First-principles data

hexagonal OsB was studied in DFT-PBEsol, where its conventional cell volume (Z = 1) equals 20.53 Å³.
Li₂Rh (P-3m1, #164) was studied in DFT-PBE, where its volume of the unit cell equals 83.04 Å³ and its number of atoms in the cell equals 6.
Within DFT-r2SCAN, Rh₇B₂ (C2/m, #12) is found to have a cell volume V of 219.8 Å³ and a number of atoms in the cell of 18.
BaZrO3 (P63/mmc) was studied in rigid-ion Morse (force field), where its volume of the conventional unit cell equals 466.5 Å³ and its number of formula units Z equals 6.
Sc₃MnSi₆ (Cmcm, #63) was studied in DFT-PBE, where its volume of the unit cell equals 651.6 Å³ and its number of atoms in the cell equals 40.
K₃B₆O₁₀Cl (R3m, #160) was studied in HSE06+D3, where its unit-cell volume (hexagonal axes) equals 763.2 Å³, its number of formula units Z equals 3 and its volume per atom equals 12.72 Å³.
FePt3Cu2 (P4/mmm) was studied in DFT-r2SCAN, where its conventional cell volume (6 atoms) equals 81.76 Å³ and its volume per atom equals 13.63 Å³.
Heusler ScCu₂In (Fm-3m, #225) was studied in DFT (LDA), where its unit cell volume (Z = 4) equals 242.1 Å³.